Simulation summary

Y2ScBiS6 (C2/m) by PBEsol => unit cell volume (20 atoms) 433.4 Å³
Co-Fe-Ni compound Co3Fe2Ni5 (P4/mmm) by PBE => volume of the conventional unit cell (10 atoms) 113.0 Å³, volume per atom 11.30 Å³